Calculated properties

When NiAs-type nickel bismuthide is calculated with r²SCAN, the percent change of axes for 1 percent of volume (a) is 0.33 and the percent change of axes for 1 percent of volume (c) is 0.33. We ran r²SCAN on ZrTi2Ga4 (I4/mmm, no. 139) and found that its percent change of axes for 1 percent of volume (a) is 0.28 and its percent change of axes for 1 percent of volume (c) is 0.43. When ordered Mg0.5Zn0.5Se (P-4m2, no. 115) is calculated with r2SCAN+rVV10, the percent change of axes for 1 percent of volume (a) is 0.35 and the percent change of axes for 1 percent of volume (c) is 0.30. When Mg2Cd3TeS4 (I-4m2) is calculated with r2SCAN+rVV10, the percent change of axes for 1 percent of volume (a) is 0.23 and the percent change of axes for 1 percent of volume (c) is 0.53. When ordered ZnTe0.5Se0.5 (I-42d, no. 122) is calculated with r2SCAN+rVV10, the percent change of axes for 1 percent of volume (a) is 0.34 and the percent change of axes for 1 percent of volume (c) is 0.32. When delta-Ni2Al3 is calculated with r²SCAN, the percent change of axes for 1 percent of volume (a) is 0.34 and the percent change of axes for 1 percent of volume (c) is 0.31. When ε-dititanium nitride is calculated with r²SCAN, the percent change of axes for 1 percent of volume (a) is 0.35 and the percent change of axes for 1 percent of volume (c) is 0.30. When SrRhF6 (P-1, no. 2) is calculated with r²SCAN, the percent change of axes for 1 percent of volume (a) is 0.29, the percent change of axes for 1 percent of volume (b) is 0.40 and the percent change of axes for 1 percent of volume (c) is 0.35. When TbNi4Si (Cmmm, no. 65) is calculated with r²SCAN, the percent change of axes for 1 percent of volume (a) is 0.41, the percent change of axes for 1 percent of volume (b) is 0.34 and the percent change of axes for 1 percent of volume (c) is 0.24. We ran r²SCAN on TbGa3 (P63/mmc) and found that its percent change of axes for 1 percent of volume (a) is 0.37 and its percent change of axes for 1 percent of volume (c) is 0.26. We ran r²SCAN on Cu6GeWS8 (P63mc) and found that its percent change of axes for 1 percent of volume (a) is 0.35 and its percent change of axes for 1 percent of volume (c) is 0.30. We ran r²SCAN on BaZr(BO3)2 (R-3c) and found that its percent change of axes for 1 percent of volume (a) is 0.10 and its percent change of axes for 1 percent of volume (c) is 0.80. We ran r2SCAN+U on LiCaNiF6 (P-31c) and found that its percent change of axes for 1 percent of volume (a) is 0.32 and its percent change of axes for 1 percent of volume (c) is 0.35. When NbCoP (Pnma) is calculated with r²SCAN, the percent change of axes for 1 percent of volume (a) is 0.33, the percent change of axes for 1 percent of volume (b) is 0.31 and the percent change of axes for 1 percent of volume (c) is 0.35. When NiRhAs (P4/nmm, no. 129) is calculated with r²SCAN, the percent change of axes for 1 percent of volume (a) is 0.40 and the percent change of axes for 1 percent of volume (c) is 0.20. We ran r2SCAN+rVV10 on ordered W0.5Mo0.5S2 (P-3m1, no. 164) and found that its percent change of axes for 1 percent of volume (a) is 0.10 and its percent change of axes for 1 percent of volume (c) is 0.80. We ran r2SCAN+U on AlTiO3 (P1) and found that its percent change of axes for 1 percent of volume (a) is 0.33, its percent change of axes for 1 percent of volume (b) is 0.37 and its percent change of axes for 1 percent of volume (c) is 0.35. When BaLa2MnS5 (I4/mcm, no. 140) is calculated with r²SCAN, the percent change of axes for 1 percent of volume (a) is 0.33 and the percent change of axes for 1 percent of volume (c) is 0.34. When hexagonal barium metatitanate (P63/mmc, no. 194) is calculated with r²SCAN, the percent change of axes for 1 percent of volume (a) is 0.35 and the percent change of axes for 1 percent of volume (c) is 0.30. We ran r2SCAN+rVV10 on hexagonal barium dibromide and found that its percent change of axes for 1 percent of volume (a) is 0.29 and its percent change of axes for 1 percent of volume (c) is 0.43. When SiTe (silicon monotelluride) (Cmc21, no. 36) is calculated with r2SCAN+rVV10, the percent change of axes for 1 percent of volume (a) is 0.05, the percent change of axes for 1 percent of volume (b) is 0.77 and the percent change of axes for 1 percent of volume (c) is 0.18. We ran r²SCAN on Ti5GaSb2 (I4/mcm) and found that its percent change of axes for 1 percent of volume (a) is 0.29 and its percent change of axes for 1 percent of volume (c) is 0.42. When PbZrO3 (Pbam) is calculated with r²SCAN, the percent change of axes for 1 percent of volume (a) is 0.49, the percent change of axes for 1 percent of volume (b) is 0.21 and the percent change of axes for 1 percent of volume (c) is 0.29. When Sc3As2S (Immm, no. 71) is calculated with r²SCAN, the percent change of axes for 1 percent of volume (a) is 0.33, the percent change of axes for 1 percent of volume (b) is 0.33 and the percent change of axes for 1 percent of volume (c) is 0.34.